Computed values

C2H3Cl3 (P21/c) by r²SCAN+rVV10 → mean Bader charge on carbon atoms 0.19 e, mean Bader charge on hydrogen atoms 0.12 e, mean Bader charge on chlorine atoms -0.25 e
MnPd3In (C2/c) by DFT (r2SCAN) → mean Bader charge on manganese atoms 0.88 e, mean Bader charge on palladium atoms -0.51 e, mean Bader charge on indium atoms 0.64 e
LaYPTe (R3m) by r²SCAN+rVV10 → mean Bader charge on lanthanum atoms 1.56 e, mean Bader charge on yttrium atoms 1.74 e, mean Bader charge on phosphorus atoms -1.98 e, mean Bader charge on tellurium atoms -1.32 e
TaNbMnB4 (Imm2) by DFT (r2SCAN) → mean Bader charge on tantalum atoms 1.30 e, mean Bader charge on niobium atoms 1.47 e, mean Bader charge on manganese atoms 0.63 e, mean Bader charge on boron atoms -0.85 e
ScTi2Ru3 (P4/mmm) by DFT (r2SCAN) → mean Bader charge on scandium atoms 1.48 e, mean Bader charge on titanium atoms 1.44 e, mean Bader charge on ruthenium atoms -1.46 e
CsOH·3H2O (P21/c) by r²SCAN+rVV10 → mean Bader charge on cesium atoms 0.91 e, mean Bader charge on oxygen atoms -1.32 e, mean Bader charge on hydrogen atoms 0.62 e
niobium oxide diiodide (NbOI2) (C2) by r²SCAN+rVV10 → mean Bader charge on niobium atoms 1.96 e, mean Bader charge on oxygen atoms -1.14 e, mean Bader charge on iodine atoms -0.41 e
Ag2HgSiSe2S2 (Fmm2) by DFT (r2SCAN) → mean Bader charge on silver atoms 0.40 e, mean Bader charge on mercury atoms 0.54 e, mean Bader charge on silicon atoms 2.43 e, mean Bader charge on selenium atoms -0.82 e, mean Bader charge on sulfur atoms -1.06 e
Rb2CdNiF6 (Fm-3m) by r²SCAN+U → mean Bader charge on rubidium atoms 0.91 e, mean Bader charge on cadmium atoms 1.50 e, mean Bader charge on nickel atoms 1.50 e, mean Bader charge on fluorine atoms -0.80 e
RbBaPdF6 (Imma) by DFT (r2SCAN) → mean Bader charge on rubidium atoms 0.93 e, mean Bader charge on barium atoms 1.73 e, mean Bader charge on palladium atoms 1.59 e, mean Bader charge on fluorine atoms -0.71 e
TaNbNi2B2 (Amm2) by DFT (r2SCAN) → mean Bader charge on tantalum atoms 1.47 e, mean Bader charge on niobium atoms 1.37 e, mean Bader charge on nickel atoms -0.45 e, mean Bader charge on boron atoms -0.97 e
PtBi5 (Cm) by r²SCAN+rVV10 → mean Bader charge on platinum atoms -0.92 e, mean Bader charge on bismuth atoms 0.18 e
Li2CdP4O12 (Pnma) by DFT (r2SCAN) → mean Bader charge on lithium atoms 0.92 e, mean Bader charge on cadmium atoms 1.49 e, mean Bader charge on phosphorus atoms 3.88 e, mean Bader charge on oxygen atoms -1.57 e
RaP2 (P21/c) by r²SCAN+rVV10 → mean Bader charge on radium atoms 1.41 e, mean Bader charge on phosphorus atoms -0.71 e
RaCr(PO4)2 (C2/m) by r²SCAN+U → mean Bader charge on radium atoms 1.75 e, mean Bader charge on chromium atoms 2.19 e, mean Bader charge on phosphorus atoms 3.88 e, mean Bader charge on oxygen atoms -1.46 e
KYBeTe3 (Cmcm) by r²SCAN+rVV10 → mean Bader charge on potassium atoms 0.81 e, mean Bader charge on yttrium atoms 1.86 e, mean Bader charge on beryllium atoms 1.52 e, mean Bader charge on tellurium atoms -1.40 e